Simulation summary

Q: What does DFT-r2SCAN give for Y$_2$AgGe$_2$ (space group P4/mbm)?
A: The states at the Fermi level per eV per atom of its element (Y 4d) is 0.76, the states at the Fermi level per eV per atom of its element (Ag 4d) is 0.095, the states at the Fermi level per eV per atom of its element (Ge 4s) is 0.013 and the states at the Fermi level per eV per atom of its element (Ge 4p) is 0.24.

Q: What does DFT-r2SCAN give for Sr$_7$H$_{12}$Cl$_2$ (space group P-6)?
A: The strongest Raman line is 668 cm-1, the strongest Raman line percent of area is 17, the strongest Raman line efficiency is 35 ×10⁻⁹ per cm per sr, the total Raman efficiency is 210 ×10⁻⁹ per cm per sr and the mean electronic permittivity is 3.62.

Q: What does DFT-r2SCAN give for marcasite-type osmium diphosphide?
A: The rms displacement along one axis at 0 K (Os) is 0.024 Å and the rms displacement along one axis at 0 K (P) is 0.040 Å.

Task: estimate the DFT-r2SCAN result for Ca$_2$RhCu$_3$Ga$_4$ (space group P-4m2).
Answer: volume 17.4 Å³ per atom

Task: estimate the r²SCAN shifted to the HSE06 gap result for GdHTe (space group P-6m2).
Answer: refractive index at long wavelengths 3.02, electronic permittivity 9.09, refractive index at 589 nm 3.42, birefringence at long wavelengths 0.158, birefringence at 589 nm 0.172 and onset of direct absorption at 1 per μm 2.41 eV

Q: What does G0W0 from r²SCAN give for Sn$_2$SbAs$_2$ (space group R-3m)?
A: The lifetime of electrons at 2 eV by G0W0 is 7.8 fs, the inelastic mean free path of electrons at 2 eV by G0W0 is 10.4 nm, the inelastic mean free path of electrons at 5 eV by G0W0 is 2.1 nm, the lifetime of holes at 2 eV by G0W0 is 11.2 fs and the inelastic mean free path of holes at 2 eV by G0W0 is 10.1 nm.

Q: What does linear response in PBEsol, with spin-orbit coupling give for Ba$_3$Pd$_6$In$_5$ (space group Immm)?
A: The electron-phonon coupling λ, with spin-orbit coupling is 0.47.

Q: What does DFT-r2SCAN give for Rh$_2$S$_3$ (dirhodium trisulfide) (space group Pbcn)?
A: The rms displacement along one axis at 298 K (Rh) is 0.056 Å and the rms displacement along one axis at 298 K (S) is 0.062 Å.

Task: estimate the r²SCAN+rVV10 result for Rb$_4$PtO$_2$ (space group R-3m).
Answer: cohesive energy with spin-orbit coupling 3.00 eV/atom

Q: What does r²SCAN linear response give for Mn$_3$Fe$_2$Si$_3$ (space group P6$_3$/mcm) (transition: Curie)?
A: The mean-field Curie temperature by linear response is 1256 K and the Curie-Weiss temperature by linear response is 1102 K.

Q: What does DFT-PBEsol give for KMgPCl$_6$ (space group P312) (+3.6% biaxial strain in the (10-10) plane)?
A: The volume is 28.2 Å³ per atom.

Task: estimate the r²SCAN+rVV10 result for a film of Fm-3m Pd(100) on P4$_2$/n Zr$_3$Ge(100).
Answer: work of separation 4.69 J/m², shortest distance across 2.44 Å and contact potential 1.73 eV

Task: estimate the DFT-HSE06 result for K2NiF4-type calcium orthosilicate (space group I4/mmm).
Answer: calculated band gap 6.12 eV

Task: estimate the HSE06+SOC result for free holes in In(NH$_3$)(NH$_2$)F$_2$ (space group P2$_1$/c).
Answer: Seebeck coefficient at 300 K (doping 1e+18 per cm³) 664 μV/K, Seebeck coefficient at 300 K (doping 1e+19 per cm³) 466 μV/K, Seebeck coefficient at 300 K (doping 1e+20 per cm³) 270 μV/K and Seebeck coefficient at 300 K (doping 1e+21 per cm³) 88 μV/K

Task: estimate the r²SCAN+U result for K4ScPu3O12 (space group I4/m).
Answer: net moment 0.05 μB per atom

Q: What does DFT-r2SCAN give for Ba$_2$Pd$_6$InGe (space group C2/m)?
A: The resistivity times mean free path along worst axis is 34.4 ×10⁻¹⁶ Ω m².

Q: What does r²SCAN+rVV10 give for (NH4)2HPO3·H2O (space group P21/c)?
A: The mean Bader basin volume (N) is 17.3 Å³, the mean Bader basin volume (H) is 3.2 Å³, the mean Bader basin volume (P) is 3.8 Å³ and the mean Bader basin volume (O) is 19.1 Å³.

Task: estimate the r²SCAN+rVV10 with HSE06 band edges result for 1L-HfS$_2$ contacted by Cu(110) (remark: this method failed a lab check: a barrier's change between two contacts, against spectra).
Answer: electron barrier 0.267 eV and hole barrier 1.786 eV

Task: estimate the WC result for Ga substituting for Al in InAlAsSb (space group R3m) (1 in 7) (remark: doubtful: it includes the strain energy of another functional's geometry).
Answer: substitution energy 0.13 eV

Q: What does HSE06+SOC give for free holes in Pb$_2$As$_3$O$_6$Br (space group P2$_1$/m)?
A: The Seebeck coefficient at 300 K (doping 1e+18 per cm³) is 622 μV/K, the Seebeck coefficient at 300 K (doping 1e+19 per cm³) is 425 μV/K, the Seebeck coefficient at 300 K (doping 1e+20 per cm³) is 233 μV/K and the Seebeck coefficient at 300 K (doping 1e+21 per cm³) is 78 μV/K.

Q: What does r²SCAN+rVV10 give for amorphous Si$_{0.458}$C$_{0.153}$N$_{0.389}$:H (28 at.% H, density 2.725 g/cm³) (remark: a learned potential made the glass; this method failed its lab check; its conductivities tend to be low)?
A: The Allen-Feldman thermal conductivity at 300 K is 1.13 W/(m K) and the thermal diffusivity at 300 K is 0.523 mm²/s.

Q: What does r²SCAN+rVV10 give for chalcopyrite GaAlAs$_2$ (space group I-42d)?
A: The volume is 22.6 Å³ per atom.

Q: What does DFT-r2SCAN give for NpP$_2$BrO$_8$ (space group P-1)?
A: The energy of formation is -2.28 eV per atom.

Task: estimate the DFT-r2SCAN result for Y2Ru2O7 (space group Fd-3m).
Answer: energy of formation -2.46 eV per atom

Q: What does r²SCAN+SOC give for Hf$_3$FeIr$_2$ (space group Cmmm)?
A: The magnetic anisotropy constant is 0.93 MJ/m³, the magnetic anisotropy energy is 0.59 meV per magnetic atom and the spin magnetisation is 0.18 T.

Q: What does DFT-HSE06 give for KNaIrCl$_6$ (space group P-31c)?
A: The sizes of the largest moments within atomic spheres (Ir) is 0.61 μB.

Q: What does r²SCAN+rVV10 give for Rb$_2$TiCl$_4$F$_2$ (space group C2/m)?
A: The quadrupole coupling size (Ti) is 53.5 MHz, the highest NQR line (Ti) is 11.5 MHz, the field gradient Vzz (F) is 3.02 ×10²¹ V/m² and the field gradient's asymmetry (F) is 0.17.

Q: What does DFT-r2SCAN give for La2Co4GaAl (space group P-3m1)?
A: The volume is 19.6 Å³ per atom.

Task: estimate the DFT-r2SCAN result for Sc4RhPd2Ga (space group R-3m).
Answer: bulk modulus 117 GPa

Q: What does DFT-r2SCAN give for a (101)-oriented Ba$_2$CaO$_2$F$_2$ surface (space group I4/mmm) (CaO-terminated, with F beneath, from the bulk band edges)?
A: The surface ionization energy is 3.86 eV.

Task: estimate the DFT-HSE06 result for Ba2ScRhO6 (space group Fm-3m).
Answer: calculated least direct gap 1.13 eV

Task: estimate the DFT-r2SCAN result for MnFe$_8$Ni$_3$ (space group Pmmm) (at 10 GPa).
Answer: lattice constant a 3.960 Å, lattice constant b 3.984 Å, lattice constant c 8.479 Å, density 8.414 g/cm³, mean distance to the nearest neighbour 2.425 Å and shortest distance from Ni to its first shell of neighbours 2.426 Å